Simulation summary

Calculations on ordered MnIn0.5Ga0.5AlTe3Se (Pm, #6) with HSE06 hybrid DFT yield a calculated band gap of 1.1 eV.
Calculations on ZrIrPdIn (F-43m, #216) with HSE06 hybrid DFT yield a calculated band gap of 0.0 eV.
Calculations on CdZn3GeO6 (R3m) (on the lattice of CdZn3SnO6) with vdW-DF2 yield a calculated band gap of 0.0 eV.
With HSE06 hybrid DFT, we obtain for Cu2PdGeSe4 (I-42m, #121) a calculated band gap of 0.0 eV.